First-principles data

## trigonal CaMg2Bi2 in P-3m1
r2SCAN meta-GGA results
r2SCAN gap without SOC: 1.08 eV

## LiSr2AtO6 in C2/m
r2SCAN meta-GGA results
r2SCAN gap without SOC: 1.74 eV

## monoclinic CaInNbO5 in C2/c
r2SCAN meta-GGA results
r2SCAN gap without SOC: 3.18 eV

## rhombohedral Ba2TeS in R-3m
r2SCAN meta-GGA results
r2SCAN gap without SOC: 1.93 eV

## rhombohedral CsKPb2Cl6 in R3
r2SCAN meta-GGA results
r2SCAN gap without SOC: 3.19 eV

## rhombohedral RbLi2AsI6 in R-3
r2SCAN meta-GGA results
r2SCAN gap without SOC: 2.87 eV

## monoclinic Bi2ZnO4 in C2/m
r2SCAN meta-GGA results
r2SCAN gap without SOC: 2.16 eV

## monoclinic Ca5Sn2N6 in C2/m
r2SCAN meta-GGA results
r2SCAN gap without SOC: 1.75 eV